Computed values

r²SCAN gives Bi₂CmO₄At in P4/mmm a net magnetic moment of 0.00 μB per formula unit.
HISS+SOC predicts that the (010) surface of CdZn3Te4 in Cm (10.9 Å film) has a surface electron affinity χ of 3.22 eV.
HSE06 predicts that Bi₃CrO₇ in C222₁ has a theoretical smallest valence-to-conduction band separation at the same k-point of 0.66 eV and a bandgap calculated with spin–orbit coupling (SOC) of 0.61 eV.
r2SCAN+rVV10 predicts that C₄H₁₄MnN₈O₆ in P1̄ has a formation energy relative to the convex hull of 185 meV atom⁻¹, a cohesive energy per atom of 4.25 eV per atom and a theoretical density of 1.75 g/cm³.
r²SCAN predicts that SrScGe in P4/nmm has a fraction of incident sunlight absorbed by an opaque specimen of 60 %, a visible transmittance T_vis at a film thickness of 10 nm of 30 %, a spectral extent of optical hyperbolicity of 0.00 eV and a mean imaginary dielectric constant ε₂ due to interband transitions at wavelengths of 800 to 2500 nm of 8.6.
HSE06+SOC gives free carriers (electrons) in KLiSi₂O₅ in P2₁ a 600 K Seebeck coefficient when doped to 1e+18 carriers per cubic centimeter of -495 μV/K, a 600 K Seebeck coefficient when doped to 1e+19 carriers per cubic centimeter of -300 μV/K and a 600 K Seebeck coefficient when doped to 1e+20 carriers per cubic centimeter of -125 μV/K.
r2SCAN+SOC predicts that free holes in SrZnSn in P6₃/mmc (remark: The undoped crystal's own electrons and holes change the coefficient by 10 μV/K or more up to 10²⁰ per cm³ at 300 K, up to 10²⁰ at 600 K and up to 10²⁰ at 900 K, and the second set's often at heavier doping and lower temperature too. Those values, of which some even have their sign reversed, hang on the overlap, and on giving electrons and holes the same relaxation time. r2SCAN can close a real gap. HSE06 gives these bands no gap) has a maximum PF/τ at 300 K of 2.0 ×10¹⁰ W/(m K² s), a maximum PF/τ at 600 K of 5.8 ×10¹⁰ W/(m K² s) and a maximum PF/τ at 900 K of 13 ×10¹⁰ W/(m K² s).
r2SCAN+rVV10 predicts that Na2N2F in R-3m has an average volume per atom of 12.6 Å3/atom.
r2SCAN+U gives K₂NiP₂O₆ in R3̄m a formation energy relative to the convex hull of 86 meV atom⁻¹ and a theoretical density of 3.45 g/cm³.
r²SCAN predicts that TaMn(211) surface in Pm3̄m (spin polarisation off) has a surface energy σ of 3.59 J/m^2.
r2SCAN+rVV10 predicts that NdZn(110)/Sr₃BiN(110) has a shortest nearest-neighbour distance across the interface of 2.29 Å and an interface dipole Δ of 2.22 eV.
r²SCAN predicts that Ca₂Cu₄GeP₃ in P4̄m2 has a L* value of 67, a colour parameter a* of 6, a colour coordinate b* of -1 and a C* of 6.